With DFT-r2SCAN, we obtain for VNa2CsSe4 [#121] an elastic constant C33 of 26.63 GPa, an elastic constant C44 of 4.79 GPa, a Poisson's ratio (Hill average) of 0.344, a longitudinal speed of sound in a polycrystal of 2.905 km/s, a transverse speed of sound in a polycrystal of 1.418 km/s and an elastic Debye temperature of 149.5 K.
With AM05, we obtain for δ-AlO2H [#31] an elastic constant C33 of 361 GPa, an elastic constant C44 of 180 GPa and an elastic constant C66 of 131 GPa.